Q: What does r2SCAN+rVV10 with HSE06 band edges give for the tetragonal ZnGa₂Te₄(001)/cubic Si(100) heterojunction, coincidence cell 2?
A: The ΔEv (ZnGa₂Te₄ relative to Si) is -0.336 eV and the ΔEc (ZnGa₂Te₄ relative to Si) is 0.0876 eV.

Q: What does r2SCAN+rVV10 with HSE06 band edges give for Ia-3d Y3Al5O12(110) on Pm-3m KZnF3(110)?
A: The ΔEv (Y₃Al₅O₁₂ relative to KZnF₃) is 1.43 eV and the ΔEc (Y₃Al₅O₁₂ relative to KZnF₃) is 1.30 eV.

Q: What does DFT-HSE06 give for P-4m2 Ga2AsP(100) [zincblende (110)] on I-42d CuInSe2(110) (remark: not checked against measurements)?
A: The ΔEv (Ga₂AsP relative to CuInSe₂) is -0.02 eV and the ΔEc (Ga₂AsP relative to CuInSe₂) is 1.01 eV.

Q: What does r2SCAN+rVV10 with HSE06 band edges give for the cubic CsBr(110)/hexagonal CdS(11-20) heterojunction?
A: The ΔEv (CsBr relative to CdS) is -0.579 eV and the ΔEc (CsBr relative to CdS) is 2.80 eV.

Task: estimate the r2SCAN+rVV10 with HSE06 band edges result for the tetragonal LaOBr(001)/TiO₂(100) (P4₂/mnm) heterojunction.
Answer: ΔEv (LaOBr relative to TiO₂) 0.460 eV and ΔEc (LaOBr relative to TiO₂) 2.11 eV

Task: estimate the r2SCAN+rVV10 with HSE06 band edges result for the ferroelectric orthorhombic HfO₂(100)/hexagonal ZnO(10-10) heterojunction.
Answer: ΔEv (HfO₂ relative to ZnO) -1.19 eV and ΔEc (HfO₂ relative to ZnO) 2.33 eV
In experiments on the interface of HfO2 with ZnO, the conduction band offset is 2.29 eV (HfO2's edge is the higher).

Q: What does r2SCAN+rVV10 give for F-43m BeTe(100) on I-42d MgGeP2(001), fit 2 (remark: not checked against measurements)?
A: The ΔEv (BeTe relative to MgGeP₂) is 0.72 eV and the ΔEc (BeTe relative to MgGeP₂) is 1.07 eV.

Q: What does r2SCAN+rVV10 with HSE06 band edges give for the rhombohedral RbLaO₂(10-14)/cubic Li₂S(110) heterojunction?
A: The ΔEv (RbLaO₂ relative to Li₂S) is -0.92 eV and the ΔEc (RbLaO₂ relative to Li₂S) is -0.50 eV.

Q: What does r2SCAN+rVV10 with HSE06 band edges give for P63/mmc CaIn2P2(0001) on R-3m GaGeTe(0001)?
A: The ΔEv (CaIn₂P₂ relative to GaGeTe) is 0.263 eV and the ΔEc (CaIn₂P₂ relative to GaGeTe) is 0.601 eV.

Q: What does r2SCAN+rVV10 with HSE06 band edges give for the trigonal SrMg₂Sb₂(0001)/monoclinic Gd₃BiO₃(100) heterojunction (remark: 4f levels left out)?
A: The ΔEv (SrMg₂Sb₂ relative to Gd₃BiO₃) is -1.02 eV and the ΔEc (SrMg₂Sb₂ relative to Gd₃BiO₃) is -0.35 eV.

Q: What does r2SCAN+rVV10 with HSE06 band edges give for the cubic Rb₂TeCl₆(111)/monoclinic V₂O₅(001) heterojunction?
A: The ΔEv (Rb₂TeCl₆ relative to V₂O₅) is 2.05 eV and the ΔEc (Rb₂TeCl₆ relative to V₂O₅) is 2.29 eV.

Task: estimate the r2SCAN+rVV10 with HSE06 band edges result for the cubic Y₃Al₅O₁₂(110)/orthorhombic ScAlN₂(010) [wurtzite (10-10)] heterojunction.
Answer: ΔEv (Y₃Al₅O₁₂ relative to ScAlN₂) -1.86 eV and ΔEc (Y₃Al₅O₁₂ relative to ScAlN₂) 0.17 eV

Task: estimate the r2SCAN+rVV10 with HSE06 band edges result for the trigonal MgCl₂(0001)/rhombohedral InSe(0001) heterojunction.
Answer: ΔEv (MgCl₂ relative to InSe) -3.27 eV and ΔEc (MgCl₂ relative to InSe) 2.61 eV

Q: What does r2SCAN+rVV10 with HSE06 band edges give for the orthorhombic GeS(001)/monoclinic Ag₂ZnSiO₄(010) heterojunction?
A: The ΔEv (GeS relative to Ag₂ZnSiO₄) is 1.36 eV and the ΔEc (GeS relative to Ag₂ZnSiO₄) is 0.87 eV.

Q: What does r2SCAN+rVV10 with HSE06 band edges give for the monoclinic ZrSe₃(001)/orthorhombic BiVO₄(010) heterojunction?
A: The ΔEv (ZrSe₃ relative to BiVO₄) is 2.23 eV.

Q: What does r2SCAN+rVV10 with HSE06 band edges give for the cubic GaSb(110)/cubic RbI(100) heterojunction, coincidence cell 2?
A: The ΔEv (GaSb relative to RbI) is 2.03 eV and the ΔEc (GaSb relative to RbI) is -1.96 eV.

Q: What does r2SCAN+rVV10 with HSE06 band edges give for the rhombohedral LiCoO₂(0001)/orthorhombic Si₂N₂O(100) heterojunction?
A: The ΔEv (LiCoO₂ relative to Si₂N₂O) is 1.82 eV and the ΔEc (LiCoO₂ relative to Si₂N₂O) is -0.58 eV.

Q: What does r2SCAN+rVV10 with dielectric-dependent hybrid r2SCAN band edges give for F-43m GaP(110) on Fd-3m Si(110), fit 2 (remark: this method missed its lab check)?
A: The ΔEv (GaP relative to Si) is -0.52 eV and the ΔEc (GaP relative to Si) is 0.68 eV.
As measured, the interface of Si with GaP has a valence band offset of 0.8 eV (Si's edge is the higher, photoemission) and a conduction band offset of 0.33 eV (GaP's edge is the higher, (110) face, amorphous or crystalline Si on GaP(110), photoemission).

Q: What does r2SCAN+rVV10 with HSE06 band edges give for the orthorhombic BaZnOS(010)/cubic InP(110) heterojunction, coincidence cell 2?
A: The ΔEv (BaZnOS relative to InP) is -1.38 eV and the ΔEc (BaZnOS relative to InP) is 0.615 eV.

Q: What does r2SCAN+rVV10 with HSE06 band edges give for the cubic RbF(100)/palmierite-type Ba₃P₂O₈(0001) heterojunction?
A: The ΔEv (RbF relative to Ba₃P₂O₈) is -2.11 eV and the ΔEc (RbF relative to Ba₃P₂O₈) is -1.42 eV.

Q: What does r2SCAN+rVV10 with HSE06 band edges give for I4/mmm SnF4(001) on Fdd2 PtF4(010), fit 2?
A: The ΔEv (SnF₄ relative to PtF₄) is -2.00 eV and the ΔEc (SnF₄ relative to PtF₄) is 0.239 eV.

Task: estimate the r2SCAN+rVV10 with HSE06 band edges result for P4/nmm WO3(001) on P-4m2 Si3Ge(110) [diamond structure (100)].
Answer: ΔEv (WO₃ relative to Si₃Ge) -2.60 eV and ΔEc (WO₃ relative to Si₃Ge) -1.76 eV

Q: What does r2SCAN+rVV10 with HSE06 band edges give for Pm-3m LaAlO3(110) on Fd-3m Ca2Nb2O7(110)?
A: The ΔEv (LaAlO₃ relative to Ca₂Nb₂O₇) is -0.52 eV and the ΔEc (LaAlO₃ relative to Ca₂Nb₂O₇) is 1.42 eV.

Q: What does r2SCAN+rVV10 with HSE06 band edges give for the rhombohedral InSe(0001)/cubic CdS(111)A heterojunction?
A: The ΔEv (InSe relative to CdS) is -0.21 eV and the ΔEc (InSe relative to CdS) is -1.20 eV.

Q: What does r2SCAN+rVV10 with HSE06 band edges give for the hexagonal CdS(11-20)/emplectite BiCuS₂(001) heterojunction?
A: The ΔEv (CdS relative to BiCuS₂) is -0.72 eV.

Q: What does r2SCAN+rVV10 with HSE06 band edges give for the monoclinic PbTi₃O₇(101)/rhombohedral RbHoS₂(11-20) heterojunction (remark: 4f levels left out)?
A: The ΔEv (PbTi₃O₇ relative to RbHoS₂) is -1.16 eV and the ΔEc (PbTi₃O₇ relative to RbHoS₂) is -1.02 eV.

Q: What does r2SCAN+rVV10 with HSE06 band edges give for the cubic CdS(110)/tetragonal InGaAs₂(112) [zincblende (110)] heterojunction, coincidence cell 2 (remark: not checked against measurements)?
A: The ΔEv (CdS relative to InGaAs₂) is -1.45 eV and the ΔEc (CdS relative to InGaAs₂) is 0.10 eV.

Task: estimate the r2SCAN+rVV10 with HSE06 band edges result for C2/m Al2O3(100) on Pnma CaZrO3(010).
Answer: ΔEv (Al₂O₃ relative to CaZrO₃) 0.14 eV and ΔEc (Al₂O₃ relative to CaZrO₃) 1.14 eV

Task: estimate the r2SCAN+rVV10 with HSE06 band edges result for the rhombohedral BaTiF₆(11-20)/tetragonal SrCu₂O₂(101) heterojunction.
Answer: ΔEv (BaTiF₆ relative to SrCu₂O₂) -5.16 eV and ΔEc (BaTiF₆ relative to SrCu₂O₂) -1.62 eV

Q: What does r2SCAN+rVV10 with HSE06 band edges give for the orthorhombic BaZnF₄(010)/tetragonal AgInS₂(110) heterojunction?
A: The ΔEv (BaZnF₄ relative to AgInS₂) is -3.54 eV and the ΔEc (BaZnF₄ relative to AgInS₂) is 2.18 eV.

Task: estimate the r2SCAN+rVV10 with HSE06 band edges result for the columbite-type MgNb₂O₆(100)/TiO₂(101) (I4₁/amd) heterojunction.
Answer: ΔEv (MgNb₂O₆ relative to TiO₂) 0.211 eV and ΔEc (MgNb₂O₆ relative to TiO₂) 1.80 eV

Q: What does r2SCAN+rVV10 with HSE06 band edges give for the α-CaF₂(110)/tetragonal Cu₂CdSnS₄(001) heterojunction?
A: The ΔEv (CaF₂ relative to Cu₂CdSnS₄) is -4.31 eV and the ΔEc (CaF₂ relative to Cu₂CdSnS₄) is 4.11 eV.